DFT results

According to r2SCAN+rVV10, BiAuO<sub>3</sub> (Pnma) has a vibrational entropy at 50 K of 16.0 J/(mol K), a vibrational entropy at 100 K of 42.5 J/(mol K), a vibrational entropy at 200 K of 89.0 J/(mol K), a vibrational entropy at 298 K of 126.0 J/(mol K), a vibrational entropy at 600 K of 203.0 J/(mol K) and a vibrational entropy at 1000 K of 264.5 J/(mol K). According to r2SCAN+rVV10, Cs2HgO2 (I4/mmm) has a vibrational entropy at 50 K of 49.5 J/(mol K), a vibrational entropy at 100 K of 102.5 J/(mol K), a vibrational entropy at 200 K of 170.0 J/(mol K), a vibrational entropy at 298 K of 213.5 J/(mol K), a vibrational entropy at 600 K of 296.0 J/(mol K) and a vibrational entropy at 1000 K of 358.5 J/(mol K). According to r2SCAN+U, MnTiTeO<sub>6</sub> (P-31c) has a vibrational entropy at 50 K of 9.0 J/(mol K), a vibrational entropy at 100 K of 36.0 J/(mol K), a vibrational entropy at 200 K of 99.9 J/(mol K), a vibrational entropy at 298 K of 158.4 J/(mol K), a vibrational entropy at 600 K of 289.8 J/(mol K) and a vibrational entropy at 1000 K of 398.7 J/(mol K). According to r2SCAN, CsNO3 (P31) has a vibrational entropy at 50 K of 30.5 J/(mol K), a vibrational entropy at 100 K of 68.5 J/(mol K), a vibrational entropy at 200 K of 116.5 J/(mol K), a vibrational entropy at 298 K of 148.5 J/(mol K), a vibrational entropy at 600 K of 215.0 J/(mol K) and a vibrational entropy at 1000 K of 272.0 J/(mol K). Measurements on it find a standard entropy of 155.2 J/(mol K) (298 K). According to r2SCAN+U, Ca<sub>3</sub>Ni<sub>3</sub>PdO<sub>8</sub> (R-3m) has a vibrational entropy at 50 K of 9 J/(mol K), a vibrational entropy at 100 K of 52 J/(mol K), a vibrational entropy at 200 K of 170 J/(mol K), a vibrational entropy at 298 K of 276 J/(mol K), a vibrational entropy at 600 K of 507 J/(mol K) and a vibrational entropy at 1000 K of 690 J/(mol K). According to r2SCAN, Zn<sub>2</sub>MnS<sub>3</sub> (Cc) has a vibrational entropy at 50 K of 18.6 J/(mol K), a vibrational entropy at 100 K of 57.0 J/(mol K), a vibrational entropy at 200 K of 127.2 J/(mol K), a vibrational entropy at 298 K of 178.8 J/(mol K), a vibrational entropy at 600 K of 277.8 J/(mol K) and a vibrational entropy at 1000 K of 352.8 J/(mol K). At the r2SCAN level, LaPtGe<sub>2</sub> (Cmcm) shows a vibrational entropy at 50 K of 20.8 J/(mol K), a vibrational entropy at 100 K of 60.8 J/(mol K), a vibrational entropy at 200 K of 118.8 J/(mol K), a vibrational entropy at 298 K of 156.4 J/(mol K), a vibrational entropy at 600 K of 224.8 J/(mol K) and a vibrational entropy at 1000 K of 275.2 J/(mol K). According to r2SCAN+U, Na<sub>2</sub>NiO<sub>2</sub> (Cmc2<sub>1</sub>) has a vibrational entropy at 50 K of 4.5 J/(mol K), a vibrational entropy at 100 K of 23.0 J/(mol K), a vibrational entropy at 200 K of 67.5 J/(mol K), a vibrational entropy at 298 K of 104.5 J/(mol K), a vibrational entropy at 600 K of 182.0 J/(mol K) and a vibrational entropy at 1000 K of 243.0 J/(mol K). According to r2SCAN+U, MnUO<sub>4</sub> (Imma) has a vibrational entropy at 50 K of 10.8 J/(mol K), a vibrational entropy at 100 K of 36.0 J/(mol K), a vibrational entropy at 200 K of 90.6 J/(mol K), a vibrational entropy at 298 K of 135.6 J/(mol K), a vibrational entropy at 600 K of 228.6 J/(mol K) and a vibrational entropy at 1000 K of 302.4 J/(mol K). At the r2SCAN level, Li2S (Pnma) shows a vibrational entropy at 50 K of 2.7 J/(mol K), a vibrational entropy at 100 K of 14.1 J/(mol K), a vibrational entropy at 200 K of 42.3 J/(mol K), a vibrational entropy at 298 K of 65.7 J/(mol K), a vibrational entropy at 600 K of 113.4 J/(mol K) and a vibrational entropy at 1000 K of 150.6 J/(mol K). Experimentally, Li2S (C1, Fm-3m) has a standard entropy of 62.76 J/(mol K) (298.15 K). At the r2SCAN+U level, SrMnO2I (Cmcm) shows a vibrational entropy at 50 K of 21.0 J/(mol K), a vibrational entropy at 100 K of 55.0 J/(mol K), a vibrational entropy at 200 K of 108.5 J/(mol K), a vibrational entropy at 298 K of 147.5 J/(mol K), a vibrational entropy at 600 K of 226.5 J/(mol K) and a vibrational entropy at 1000 K of 288.0 J/(mol K). According to r2SCAN, ordered Mg<sub>0.5</sub>Cd<sub>0.5</sub>O (R-3m) has a vibrational entropy at 50 K of 2.2 J/(mol K), a vibrational entropy at 100 K of 9.4 J/(mol K), a vibrational entropy at 200 K of 27.0 J/(mol K), a vibrational entropy at 298 K of 42.2 J/(mol K), a vibrational entropy at 600 K of 73.6 J/(mol K) and a vibrational entropy at 1000 K of 98.2 J/(mol K). At the r2SCAN level, B2 ZrRu (Pm-3m) shows a vibrational entropy at 50 K of 3.6 J/(mol K), a vibrational entropy at 100 K of 17.8 J/(mol K), a vibrational entropy at 200 K of 44.2 J/(mol K), a vibrational entropy at 298 K of 62.4 J/(mol K), a vibrational entropy at 600 K of 96.0 J/(mol K) and a vibrational entropy at 1000 K of 121.4 J/(mol K). At the r2SCAN level, Bi<sub>2</sub>O<sub>3</sub> (P2<sub>1</sub>/c) shows a vibrational entropy at 50 K of 23.5 J/(mol K), a vibrational entropy at 100 K of 55.5 J/(mol K), a vibrational entropy at 200 K of 108.0 J/(mol K), a vibrational entropy at 298 K of 147.5 J/(mol K), a vibrational entropy at 600 K of 227.0 J/(mol K) and a vibrational entropy at 1000 K of 289.0 J/(mol K). In the lab, Bi2O3 (monoclinic, P21/c) shows a standard entropy of 151.5 J/(mol K) (298 K). According to r2SCAN, TaMn<sub>2</sub>B<sub>4</sub> (Immm) has a vibrational entropy at 50 K of 2.1 J/(mol K), a vibrational entropy at 100 K of 16.8 J/(mol K), a vibrational entropy at 200 K of 57.4 J/(mol K), a vibrational entropy at 298 K of 98.7 J/(mol K), a vibrational entropy at 600 K of 196.0 J/(mol K) and a vibrational entropy at 1000 K of 278.6 J/(mol K). According to r2SCAN+rVV10, CsErCdTe<sub>3</sub> (Cmcm) has a vibrational entropy at 50 K of 64.8 J/(mol K), a vibrational entropy at 100 K of 142.2 J/(mol K), a vibrational entropy at 200 K of 237.0 J/(mol K), a vibrational entropy at 298 K of 295.2 J/(mol K), a vibrational entropy at 600 K of 399.0 J/(mol K) and a vibrational entropy at 1000 K of 475.2 J/(mol K).